First-principles data

Crystal & Space group & System & Functional & Remark & Result \\
\hline
C4H14CdCl4N2 & P21/c & (001) surface, ending in H (out of HCl) over Cl (out of HCl) and H & r2SCAN+rVV10 & - & isotropic surface stress f (tensile positive) 0.1 N/m \\
ordered Ge$_{0.5}$Si$_{0.5}$O$_{2}$ & No. 152 & interstitial H & derived from HSE06, and from the study of a defect (r2SCAN, against HSE06's band edges) & - & energy of formation of singly positively charged hydrogen with the Fermi energy at the hydrogen donor level 2.37 eV \\
Te$_{2}$O$_{3}$F$_{2}$ & No. 2 & vacant F site, Wyck. 2i, x/a = 0.39, y/b = 0.8, z/c = 0.52 & HSE06 & further charges may be stable & trap level E$_{t}$ − E$_{v}$ (+/-) 2.99 eV; trap depth E$_{c}$ − E$_{t}$ (+/-) 1.67 eV \\
barium tungstate (BaWO$_{4}$) & No. 141 & - & HSE06 & - & calculated E$_{g}$ 6.0 eV \\